monoclinic nickel diphosphide in C2/c, 300 K; DFT-r2SCAN; median phonon group velocity (heat-carrying modes, minimum-κ direction) 2.5 km/s; median τ of heat-carrying phonons along the direction of lowest κ 79 ps
sodium metaphosphate (NaPO3) in P-1, 300 K; DFT-r2SCAN; median speed of heat-carrying phonons 2.7 km/s
Sr2CuGaO3S in P4/nmm, 300 K; DFT-r2SCAN; median phonon group velocity (heat-carrying modes, minimum-κ direction) 2.8 km/s; median τ of heat-carrying phonons along the direction of lowest κ 23 ps
W3MoSe2S6 in P3m1, 300 K; r2SCAN+rVV10; median phonon group velocity (heat-carrying modes, κ_max direction) 2.5 km/s; κ-weighted median phonon lifetime for transport along the most conductive direction 57 ps
Sc2Se2S in Immm, 600 K; DFT-r2SCAN; median phonon group velocity (heat-carrying modes, κ_max direction) 2.2 km/s; κ-weighted median phonon lifetime for transport along the most conductive direction 5.8 ps
BaCr2O4 in Pmmn, 600 K; r2SCAN+U; median phonon group velocity (heat-carrying modes, minimum-κ direction) 2.5 km/s; median τ of heat-carrying phonons along the direction of lowest κ 8.5 ps
CrHf3Se8 in R-3m, 300 K; r2SCAN+rVV10; median phonon group velocity (heat-carrying modes, minimum-κ direction) 1.2 km/s; median τ of heat-carrying phonons along the direction of lowest κ 42 ps
diplatinum silicide (Pt2Si) in I4/mmm, 300 K; DFT-r2SCAN; median phonon group velocity (heat-carrying modes, minimum-κ direction) 1.4 km/s; median τ of heat-carrying phonons along the direction of lowest κ 10 ps
Au2O(SeO3)2 in Pba2, 300 K; r2SCAN+rVV10; median phonon group velocity (heat-carrying modes, minimum-κ direction) 1.1 km/s; median τ of heat-carrying phonons along the direction of lowest κ 13 ps
LaPS in Pnma, 300 K; DFT-r2SCAN; median phonon group velocity (heat-carrying modes, minimum-κ direction) 1.9 km/s; median τ of heat-carrying phonons along the direction of lowest κ 19 ps
FeSn2(BO3)2 in C2/m, 300 K; r2SCAN+U+rVV10; median phonon group velocity (heat-carrying modes, minimum-κ direction) 1.3 km/s; median τ of heat-carrying phonons along the direction of lowest κ 13 ps
tungsten oxytetrachloride (WOCl4) in I4, 300 K; r2SCAN+rVV10; median phonon group velocity (heat-carrying modes, minimum-κ direction) 1.1 km/s; median τ of heat-carrying phonons along the direction of lowest κ 8.1 ps
BaGeOF4 in Pbcm, at 600 K; DFT-r2SCAN; median phonon group velocity (heat-carrying modes, minimum-κ direction) 1.7 km/s; median τ of heat-carrying phonons along the direction of lowest κ 4.2 ps
Sr3Mo2N6 in Imm2, 600 K; DFT-r2SCAN; median phonon group velocity (heat-carrying modes, minimum-κ direction) 2.4 km/s; median τ of heat-carrying phonons along the direction of lowest κ 6.2 ps
scandium(III) telluride (Sc2Te3) in Immm, 300 K; r2SCAN+rVV10; median phonon group velocity (heat-carrying modes, minimum-κ direction) 1.5 km/s; median τ of heat-carrying phonons along the direction of lowest κ 38 ps